With DFT (r2SCAN), we obtain for Dy2PtAl6Si4 in R-3m, No. 166 a unit cell volume (hexagonal axes) of 755.4 Å³, a number of formula units Z of 3 and a volume per atom of 19.37 Å³. With PET-OMat-S (machine-learned potential), we obtain for MnFe3Co2SnSi in P-4m2, No. 115 a unit cell volume of 97.09 Å³ and a number of formula units Z of 1. With DFT (r2SCAN), we obtain for Hg8S6TeSe in Pm, No. 6 a unit cell volume of 442.8 Å³ and a number of formula units Z of 1. With r2SCAN+D4, we obtain for AsI3 in P-1, No. 2 a unit cell volume (Z = 4) of 630.1 Å³ and a volume per atom of 39.38 Å³. Calculations on hexagonal CdS with DFT (r2SCAN) yield a unit cell volume (Z = 2) of 101.9 Å³. With DFT (PBE), we obtain for CoPt3GeSi3 in Pm, No. 6 a unit cell volume of 118.0 Å³ and a number of formula units Z of 1. With r2SCAN+rVV10, we obtain for Cs2Cd3Cl8 in C2/m, No. 12 a unit cell volume of 835.4 Å³ and a number of formula units Z of 2. Calculations on ZrTiS6 in Pm, No. 6 with r2SCAN+rVV10 yield a unit cell volume of 158.3 Å³, a number of formula units Z of 1 and a volume per atom of 19.79 Å³. Calculations on YAl3N4 in Pmmm, No. 47 with PET-OMAD-S (machine-learned potential) yield a unit cell volume of 80.03 Å³ and a number of atoms in the cell of 8. Calculations on Tl2AsOF5 in I4mm, No. 107 with r2SCAN+rVV10 yield a unit cell volume of 300.8 Å³ and a number of atoms in the cell of 18. With DFT (r2SCAN), we obtain for K3Pr2PmO6 in C2/m, No. 12 a unit cell volume of 429.8 Å³ and a number of formula units Z of 2. Calculations on CdAlPS in R3m, No. 160 with OFR2 yield a unit cell volume (hexagonal axes, 12 atoms) of 266.8 Å³ and a volume per atom of 22.23 Å³. With MACE-MPA-0 (machine-learned potential), we obtain for double perovskite Sr2MgWO6 in I4/m, No. 87 a unit cell volume of 259.0 Å³, a number of atoms in the cell of 20 and a volume per atom of 12.95 Å³. With DFT (r2SCAN), we obtain for Ag2MgSiS4 in I-42m a unit cell volume of 346.7 Å³ and a number of formula units Z of 2. With r2SCAN+rVV10, we obtain for Al2CS in P-3m1, No. 164 a unit cell volume of 123.1 Å³ and a number of formula units Z of 2. With DFT (r2SCAN), we obtain for RbHo3Al10C10 in P63/mmc, No. 194 a unit cell volume (48 atoms) of 630.2 Å³ and a volume per atom of 13.13 Å³.